[vdW-DF-cx] Na2AuBr (Fm-3m): unit-cell volume (Z = 4) = 379.1 Å³
[GGA-PBEsol] MoIr5 (Amm2): unit cell volume = 170.6 Å³, number of formula units Z = 2
[SevenNet-l3i5 (machine-learned potential)] RbAgSe (F-43m): volume of the conventional unit cell (12 atoms) = 381.6 Å³
[CHGNet 0.3.0 (machine-learned potential)] CaFeOS (Cmc21) (remark: doubtful: it relaxed to a cell whose proportions differ from the given one's by over 8%): cell volume V (Z = 4) = 290.9 Å³
[SCAN] Au2TaSbO6 (C2/m): conventional cell volume = 1178 Å³, number of formula units Z = 8, volume per atom = 14.72 Å³
[GGA-PBEsol] Hf2NbAl (P4/mmm): unit cell volume (Z = 1) = 75.11 Å³, volume per atom = 18.78 Å³
[MACE-MPA-0 (machine-learned potential)] InSc2N3 (P-3m1): unit-cell volume = 72.02 Å³, number of atoms in the cell = 6, volume per atom = 12.00 Å³
[r2SCAN-L] Cr3N (P-6m2) (remark: doubtful): cell volume V (Z = 1) = 39.87 Å³
[Tersoff (force field)] silicon: unit-cell volume (8 atoms) = 160.3 Å³
[r²SCAN] defect chalcopyrite zinc thiogallate: conventional cell volume = 292.6 Å³, number of formula units Z = 2
[GGA-PBE] NbNiSi (P4_2/mmc): unit cell volume (6 atoms) = 94.09 Å³
[GGA-PBEsol] Cr4C3O (Cmmm): unit cell volume (Z = 2) = 135.5 Å³
[r²SCAN] OsSb4 (C222_1): unit cell volume (Z = 4) = 513.4 Å³
[r²SCAN] Pd3PtNi6 (Pm): cell volume (10 atoms) = 126.2 Å³
[MACE-MPA-0 (machine-learned potential)] Ga6NP2As3 (P3m1): unit cell volume = 248.7 Å³, number of formula units Z = 1
[PET-OMAD-S (machine-learned potential)] Au6AgIn2 (P4_2/mnm): unit-cell volume = 318.9 Å³, number of atoms in the cell = 18, volume per atom = 17.72 Å³